Bi3Te2Se2 in C2/m, Br substituting for Se, 16.7% Br | PBEsol | N(E) within ~0.4 eV of EF: 0.407 states/eV per atom
ordered Hf₀.₅Ti₀.₅Ag₅ in #139, -0.5% uniaxial strain along [001] | r2SCAN | N(E) within ~0.4 eV of EF: 0.550 states/eV per atom | E_strain: 0.031 meV/atom | uniaxial normal stress (compression negative): -0.274 GPa
MnCu₃Al₄ in #123, V(Al)× (14-fold site), 32-atom cell | r2SCAN+rVV10 | N(E) within ~0.4 eV of EF: 0.290 states/eV per atom | spin polarization near the Fermi level: -8.84 % | net spin magnetisation per cell: 12.24 μB | highest spin moment of any atom: 3.251 μB
HfNb2IrO8 in Cmmm, neutral Hf-on-Nb antisite, 24-atom cell | HISS | N(E) within ~0.4 eV of EF: 0.068 states/eV per atom
Ni5Al3 in Cmmm | optB88-vdW | N(E) within ~0.4 eV of EF: 0.448 states/eV per atom
PtRh₂S₄ in #141, Bi(S), 1 in 16 | HSE03 | N(E) within ~0.4 eV of EF: 0.365 states/eV per atom
Y6FeIn2 in P-62m, Al substituting for In, 1 in 6 | r2SCAN | N(E) within ~0.4 eV of EF: 0.828 states/eV per atom | spin polarization near the Fermi level: 25.02 % | net spin magnetisation per cell: 3.967 μB | highest spin moment of any atom: 2.673 μB
Ti₂In₅ in #127, Zr(Ti), 25% Zr | PBEsol | N(E) within ~0.4 eV of EF: 0.644 states/eV per atom
Sc₃Cu₄Ge₄ in #12 | HSE06 | N(E) within ~0.4 eV of EF: 0.181 states/eV per atom
Fe₄PtPd₃ in #65 | r2SCAN | N(E) within ~0.4 eV of EF: 0.629 states/eV per atom | spin polarization near the Fermi level: -60.68 % | highest spin moment of any atom: 3.273 μB
AuZn5 in P21/m, -2.25% biaxial strain in the (010) plane | LDA | N(E) within ~0.4 eV of EF: 0.254 states/eV per atom
Ag₂Cu₂BiSb in #115 | LDA | N(E) within ~0.4 eV of EF: 0.348 states/eV per atom | highest zone-center phonon frequency of the computed cell: 204.9 1/cm
ScPtCo₂ in #123, spins up-down-up-down | WC | N(E) within ~0.4 eV of EF: 1.326 states/eV per atom | highest spin moment of any atom: 0.965 μB | E − E(parallel-spin start): 33.62 meV per Co atom
pentaniobium trisilicide (Nb₅Si₃) in #140, +3% uniaxial strain along [100], other dimensions held | r2SCAN | N(E) within ~0.4 eV of EF: 0.410 states/eV per atom | E_strain: 16.97 meV/atom | uniaxial normal stress (compression negative): 10.83 GPa
MgCu2SnTe4 in P-42m, Cd substituting for Cu, 25% Cd | r2SCAN | N(E) within ~0.4 eV of EF: 0.194 states/eV per atom
HfTa₃C₂ in #164, Nb(Hf), 1 in 6 | rMS-RPBEl | N(E) within ~0.4 eV of EF: 0.480 states/eV per atom
LiFe2B2 in I4/mmm, on the lattice of MgFe2B2 | r2SCAN | N(E) within ~0.4 eV of EF: 0.416 states/eV per atom | highest spin moment of any atom: 2.108 μB | M_orb for the most magnetic atomic species: 0.041 μB
Ti3NbO8 in Cmmm | WC | N(E) within ~0.4 eV of EF: 0.652 states/eV per atom | spin polarization near the Fermi level: 44.84 % | highest spin moment of any atom: 0.275 μB
MnCo₃Al₂ in #164 | r2SCAN | N(E) within ~0.4 eV of EF: 0.522 states/eV per atom | spin polarization near the Fermi level: 39.43 % | highest spin moment of any atom: 2.933 μB
TaNi₂Al₅ in #139, W(Ta), 1 in 5 | PBEsol | N(E) within ~0.4 eV of EF: 0.360 states/eV per atom
cabriite (Pd₂CuSn), Sn(Cu)× (next to 2 Cu, 6 Pd and 4 Sn), 32-atom cell | r2SCAN | N(E) within ~0.4 eV of EF: 0.453 states/eV per atom
WFeRu₆ in #123 | PBEsol (remark: not the ground state) | N(E) within ~0.4 eV of EF: 1.124 states/eV per atom | VRH shear modulus G: 159.7 GPa | polycrystalline Young's modulus (Hill): 409.4 GPa | highest zone-center phonon frequency of the computed cell: 222.8 1/cm | highest spin moment of any atom: 1.760 μB | Poisson's ratio (Hill): 0.282
Fe₅AgGe₂ in #160, close pair | HSE06 | N(E) within ~0.4 eV of EF: 0.297 states/eV per atom | spin polarization near the Fermi level: -33.47 % | net spin magnetisation per cell: 28.93 μB | highest spin moment of any atom: 3.070 μB
Y₃Sc₂ in #166 | LDA | N(E) within ~0.4 eV of EF: 1.721 states/eV per atom
LaOsGe₃ in #107, Sn(Ge) (6-fold site), 3.7% Sn | PBEsol | N(E) within ~0.4 eV of EF: 0.370 states/eV per atom
ZrTaTi₂V₂Ru₂ in #115 | LDA | N(E) within ~0.4 eV of EF: 1.195 states/eV per atom | highest spin moment of any atom: 1.090 μB
Ru₂CoCu₄Al in #160 | r2SCAN | N(E) within ~0.4 eV of EF: 0.544 states/eV per atom | spin polarization near the Fermi level: -7.18 % | highest spin moment of any atom: 2.108 μB
NiCd₃ in #221, Au(Cd), 4.17% Au | PBEsol | N(E) within ~0.4 eV of EF: 0.473 states/eV per atom
Hf₄NiGe in #97 | PBEsol | N(E) within ~0.4 eV of EF: 1.058 states/eV per atom | formation energy referenced to the I4/mcm phases of Hf₂Ge and Hf₂Ni: 48.94 meV/atom
NbIr in #123 | BEEF-vdW | N(E) within ~0.4 eV of EF: 0.866 states/eV per atom
pyrite iridium oxide, F(O), 12.5% F | optB88-vdW | N(E) within ~0.4 eV of EF: 0.578 states/eV per atom
IrRh₄Al₅ in #123 | BEEF-vdW | N(E) within ~0.4 eV of EF: 0.322 states/eV per atom